First-principles data

Q: What does r2SCAN give for praseodymium niobate (PrNbO4) (#15)?
A: The vibrational Helmholtz free energy at 50 K is 65 meV atom⁻¹, the vibrational Helmholtz free energy at 100 K is 63 meV atom⁻¹, the vibrational Helmholtz free energy at 200 K is 53 meV atom⁻¹, the vibrational Helmholtz free energy at 298 K is 35 meV atom⁻¹, the vibrational Helmholtz free energy at 600 K is -56 meV atom⁻¹ and the vibrational Helmholtz free energy at 1000 K is -232 meV atom⁻¹.

Task: estimate the r2SCAN result for IrRu7O16 (#71).
Answer: vibrational Helmholtz free energy at 50 K 77 meV atom⁻¹, vibrational Helmholtz free energy at 100 K 77 meV atom⁻¹, vibrational Helmholtz free energy at 200 K 71 meV atom⁻¹, vibrational Helmholtz free energy at 298 K 59 meV atom⁻¹, vibrational Helmholtz free energy at 600 K -12 meV atom⁻¹ and vibrational Helmholtz free energy at 1000 K -161 meV atom⁻¹

Task: estimate the r2SCAN result for eta-Sn4Au (#68).
Answer: vibrational Helmholtz free energy at 50 K 13 meV atom⁻¹, vibrational Helmholtz free energy at 100 K 4 meV atom⁻¹, vibrational Helmholtz free energy at 200 K -31 meV atom⁻¹, vibrational Helmholtz free energy at 298 K -78 meV atom⁻¹, vibrational Helmholtz free energy at 600 K -267 meV atom⁻¹ and vibrational Helmholtz free energy at 1000 K -577 meV atom⁻¹

Q: What does r2SCAN give for Li2BeSiS4 (I-4)?
A: The vibrational Helmholtz free energy at 50 K is 60 meV atom⁻¹, the vibrational Helmholtz free energy at 100 K is 58 meV atom⁻¹, the vibrational Helmholtz free energy at 200 K is 49 meV atom⁻¹, the vibrational Helmholtz free energy at 298 K is 32 meV atom⁻¹, the vibrational Helmholtz free energy at 600 K is -58 meV atom⁻¹ and the vibrational Helmholtz free energy at 1000 K is -233 meV atom⁻¹.

Task: estimate the r2SCAN result for AgLaO3 (#57).
Answer: vibrational Helmholtz free energy at 50 K 56 meV atom⁻¹, vibrational Helmholtz free energy at 100 K 54 meV atom⁻¹, vibrational Helmholtz free energy at 200 K 42 meV atom⁻¹, vibrational Helmholtz free energy at 298 K 22 meV atom⁻¹, vibrational Helmholtz free energy at 600 K -77 meV atom⁻¹ and vibrational Helmholtz free energy at 1000 K -264 meV atom⁻¹

Q: What does r2SCAN+rVV10 give for MnMg2Te3 (#9)?
A: The vibrational Helmholtz free energy at 50 K is 26 meV atom⁻¹, the vibrational Helmholtz free energy at 100 K is 20 meV atom⁻¹, the vibrational Helmholtz free energy at 200 K is -5 meV atom⁻¹, the vibrational Helmholtz free energy at 298 K is -40 meV atom⁻¹, the vibrational Helmholtz free energy at 600 K is -193 meV atom⁻¹ and the vibrational Helmholtz free energy at 1000 K is -455 meV atom⁻¹.

Task: estimate the r2SCAN+rVV10 result for LaKSiSe4 (#4).
Answer: vibrational Helmholtz free energy at 50 K 28 meV atom⁻¹, vibrational Helmholtz free energy at 100 K 22 meV atom⁻¹, vibrational Helmholtz free energy at 200 K -2 meV atom⁻¹, vibrational Helmholtz free energy at 298 K -37 meV atom⁻¹, vibrational Helmholtz free energy at 600 K -188 meV atom⁻¹ and vibrational Helmholtz free energy at 1000 K -446 meV atom⁻¹

Task: estimate the r2SCAN+rVV10 result for LiGaN4H8 (#4).
Answer: vibrational Helmholtz free energy at 50 K 209 meV atom⁻¹, vibrational Helmholtz free energy at 100 K 207 meV atom⁻¹, vibrational Helmholtz free energy at 200 K 201 meV atom⁻¹, vibrational Helmholtz free energy at 298 K 190 meV atom⁻¹, vibrational Helmholtz free energy at 600 K 133 meV atom⁻¹ and vibrational Helmholtz free energy at 1000 K 17 meV atom⁻¹

Q: What does r2SCAN+rVV10 give for niobium tetrafluoride (NbF4) (#139)?
A: The vibrational Helmholtz free energy at 50 K is 53 meV atom⁻¹, the vibrational Helmholtz free energy at 100 K is 50 meV atom⁻¹, the vibrational Helmholtz free energy at 200 K is 36 meV atom⁻¹, the vibrational Helmholtz free energy at 298 K is 14 meV atom⁻¹, the vibrational Helmholtz free energy at 600 K is -94 meV atom⁻¹ and the vibrational Helmholtz free energy at 1000 K is -294 meV atom⁻¹.

Q: What does r2SCAN+U give for CrIn3O6 (#148)?
A: The vibrational Helmholtz free energy at 50 K is 65 meV atom⁻¹, the vibrational Helmholtz free energy at 100 K is 64 meV atom⁻¹, the vibrational Helmholtz free energy at 200 K is 55 meV atom⁻¹, the vibrational Helmholtz free energy at 298 K is 40 meV atom⁻¹, the vibrational Helmholtz free energy at 600 K is -45 meV atom⁻¹ and the vibrational Helmholtz free energy at 1000 K is -213 meV atom⁻¹.

Q: What does r2SCAN give for CsBiSe2O8 (#148)?
A: The vibrational Helmholtz free energy at 50 K is 62 meV atom⁻¹, the vibrational Helmholtz free energy at 100 K is 57 meV atom⁻¹, the vibrational Helmholtz free energy at 200 K is 38 meV atom⁻¹, the vibrational Helmholtz free energy at 600 K is -105 meV atom⁻¹ and the vibrational Helmholtz free energy at 1000 K is -315 meV atom⁻¹.

Task: estimate the r2SCAN+rVV10 result for GdNHBr (#186).
Answer: vibrational Helmholtz free energy at 50 K 101 meV atom⁻¹, vibrational Helmholtz free energy at 100 K 97 meV atom⁻¹, vibrational Helmholtz free energy at 200 K 82 meV atom⁻¹, vibrational Helmholtz free energy at 298 K 60 meV atom⁻¹, vibrational Helmholtz free energy at 600 K -45 meV atom⁻¹ and vibrational Helmholtz free energy at 1000 K -236 meV atom⁻¹

Task: estimate the r2SCAN+rVV10 result for As2TeSe2 (#12).
Answer: vibrational Helmholtz free energy at 50 K 22 meV atom⁻¹, vibrational Helmholtz free energy at 100 K 16 meV atom⁻¹, vibrational Helmholtz free energy at 200 K -10 meV atom⁻¹, vibrational Helmholtz free energy at 298 K -48 meV atom⁻¹, vibrational Helmholtz free energy at 600 K -206 meV atom⁻¹ and vibrational Helmholtz free energy at 1000 K -477 meV atom⁻¹

Q: What does r2SCAN give for LiMgVO4 (Cmcm)?
A: The vibrational Helmholtz free energy at 50 K is 77 meV atom⁻¹, the vibrational Helmholtz free energy at 100 K is 76 meV atom⁻¹, the vibrational Helmholtz free energy at 200 K is 70 meV atom⁻¹, the vibrational Helmholtz free energy at 298 K is 57 meV atom⁻¹, the vibrational Helmholtz free energy at 600 K is -18 meV atom⁻¹ and the vibrational Helmholtz free energy at 1000 K is -171 meV atom⁻¹.

Task: estimate the r2SCAN+U result for nickel cobalt cyclotetraphosphate (NiCoP4O12) (#15).
Answer: vibrational Helmholtz free energy at 50 K 97 meV atom⁻¹, vibrational Helmholtz free energy at 100 K 96 meV atom⁻¹, vibrational Helmholtz free energy at 200 K 89 meV atom⁻¹, vibrational Helmholtz free energy at 298 K 76 meV atom⁻¹, vibrational Helmholtz free energy at 600 K 6 meV atom⁻¹ and vibrational Helmholtz free energy at 1000 K -138 meV atom⁻¹

Task: estimate the r2SCAN+rVV10 result for Ga2ZnTe2Se2 (#1).
Answer: vibrational Helmholtz free energy at 50 K 26 meV atom⁻¹, vibrational Helmholtz free energy at 100 K 20 meV atom⁻¹, vibrational Helmholtz free energy at 200 K -3 meV atom⁻¹, vibrational Helmholtz free energy at 298 K -38 meV atom⁻¹, vibrational Helmholtz free energy at 600 K -187 meV atom⁻¹ and vibrational Helmholtz free energy at 1000 K -445 meV atom⁻¹